Computed values

Calculations on TiScY in I4mm with SevenNet-l3i5 (machine-learned potential) yield a cell volume V of 144.2 Å³ and a number of formula units Z of 2. With LDA, we obtain for FeUAs2 in P4/nmm (remark: doubtful) a cell volume V of 130.0 Å³ and a number of formula units Z of 2. With r2SCAN, we obtain for Pd2GeSb in Pmc2_1 a cell volume V of 148.1 Å³, a number of formula units Z of 2 and a volume per atom of 18.51 Å³. With r2SCAN, we obtain for RuLu2O5 in P2_1/c a cell volume V (32 atoms) of 383.7 Å³. With r2SCAN, we obtain for CuNi3 in C2/m a cell volume V of 85.75 Å³ and a number of atoms in the cell of 8. Calculations on NbHf2ScC3N in Pmma with r2SCAN yield a cell volume V of 189.9 Å³, a number of formula units Z of 2 and a volume per atom of 11.87 Å³. With GAM, we obtain for Sr2SbAsH2 in Pm a cell volume V (6 atoms) of 155.9 Å³. Calculations on Ga7AgSr2 in P-4m2 with r2SCAN yield a cell volume V of 210.4 Å³ and a number of formula units Z of 1.